DFT results

We ran r2SCAN on Rh5Pt (P-62m, #189) and found that its calculated band gap is 0.0 eV.
We ran HSE06 on ZnRa2P2 (Ibam, #72) and found that its calculated band gap is 1.3 eV.
We ran HSE06 on BeKAs (Pnma, #62) and found that its calculated band gap is 2.3 eV.
When NaHF2 (R-3m, #166) is calculated with LC-ωPBE, the calculated band gap is 14.8 eV.
When Ti2WMoS2Se6 (Pmm2) (+2% biaxial strain in the (010) plane) is calculated with rVV10, the calculated band gap is 0.0 eV.
When a (110) surface slab of CuAg2Mg (thickness ~11 Å, Li replacing the outermost Ag atoms) is calculated with HSE06, the calculated band gap is 0.0 eV.
When Bi2RhCa3 (Pnma, #62) is calculated with HSE06, the calculated band gap is 0.0 eV.
When CaMn2(P2O7)2 (P1) is calculated with HSE06, the calculated band gap is 3.2 eV.
When BaLi2CsCl5 (P4/mmm, #123) is calculated with r²SCAN+rVV10, the calculated band gap is 5.4 eV.
We ran HSE06 on Al2SeSCl2 (Cm, #8) and found that its calculated band gap is 4.5 eV.
We ran HSE06 on InCoLiF6 (P42nm, #102) and found that its calculated band gap is 4.4 eV.
We ran GLLB-SC on spinel Sn3N4 (Fd-3m) (on the r2SCAN structure) and found that its calculated band gap is 1.4 eV. As measured, it has a band gap of 1.55 eV (γ, spinel).
We ran PBEsol on the (11-20) surface of SrCaZn2Sn2 (P3m1) (7.0 Å film) and found that its calculated band gap is 0.0 eV.
We ran r2SCAN on inverse spinel Ga2MgO4 (Imma, #74) and found that its calculated band gap is 3.5 eV.
When PdRbKO2 (C2/m, #12) is calculated with M08-HX, the calculated band gap is 6.5 eV.
We ran HSE06 on LiCaRhF6 (P-31c) and found that its calculated band gap is 4.7 eV.
We ran PBEsol on Cs2SiP2 (Ibam, #72) and found that its calculated band gap is 1.2 eV.
We ran PBEsol on Ti3VC2N2 (Cmmm) and found that its calculated band gap is 0.0 eV.
When FeCuNa2O4 (P2/m, #10) is calculated with HSE06, the calculated band gap is 1.8 eV.
We ran HSE06 on Tl2Ba4O6(CO3) (Cm) and found that its calculated band gap is 2.7 eV.
We ran HSE06 on PbCuHf (P63/mmc, #194) (in the unit cell of HfCuSn) and found that its calculated band gap is 0.0 eV.
When NbOIBr (C2) is calculated with HSE06, the calculated band gap is 1.6 eV.
When C7H6ClNO2 (P-1) is calculated with HSE06+D3, the calculated band gap is 4.7 eV.
We ran HSE06 on In2GeSe4 (C2/m, #12) and found that its calculated band gap is 0.6 eV.
When In2Cs2As2O (C2/m, #12) is calculated with HSE06, the calculated band gap is 1.7 eV.
We ran HSE06+D3(BJ) on Se (Cmme, #67) (at p = 6 GPa) and found that its calculated band gap is 0.0 eV. As measured, Se (hexagonal tellurium structure) at ambient pressure has a band gap of 1.8 eV (298 K).
We ran HSE06 on GaAgMg2Te3Se (Cm, #8) (Cm-type order, 50% pairs of dissimilar atoms) and found that its calculated band gap is 1.5 eV.
We ran vdW-DF3-opt1 on a (11-20) slab of HfZnN2 (R-3m, #166) (d_slab = 9.9 Å) and found that its calculated band gap is 1.5 eV.
We ran PBEsol on Ag3Sc2 (I4/mmm, #139) (at p = 7.5 GPa) and found that its calculated band gap is 0.0 eV.
When Pb4SiO4Br4 (P21/c, #14) is calculated with HSE06, the calculated band gap is 4.0 eV.
We ran optB88-vdW on W2ZrHfGe2 (I4mm, #107) (in the unit cell of HfZrV2Ge2) and found that its calculated band gap is 0.0 eV.
We ran r2SCAN on Rb2KAg3Bi2 (R-3m) and found that its calculated band gap is 1.4 eV.